Computed values

Cr2N in P-31m by GGA-PBE => spin contribution to the Cr magnetic moment 0.91 μ_B
Cr5Si3 in I4/mcm by HSE06+D3 => spin contribution to the Cr magnetic moment 3.09 μ_B, spin contribution to the Si magnetic moment 0.02 μ_B
CrSi in P213 by HSEsol => spin contribution to the Cr magnetic moment 2.85 μ_B
hexagonal CrH by r2SCAN+rVV10 => spin contribution to the Cr magnetic moment 2.27 μ_B
ZnCr2Se4 in Fd-3m by r2SCAN meta-GGA => spin contribution to the Cr magnetic moment 2.92 μ_B; vs lab value: ordered moment = 3 μB (for Cr, 4.2 K)
C15 ZrCr2 in Fd-3m by PBE0 => spin contribution to the Cr magnetic moment 3.42 μ_B
HgCr2S4 in Fd-3m by vdW-DF2 => spin contribution to the Cr magnetic moment 2.77 μ_B; vs lab value: ordered moment = 2.71 μB (for Cr, 4.2 K)
Cr3B4 in Immm by rVV10 => spin contribution to the Cr magnetic moment 0.00 μ_B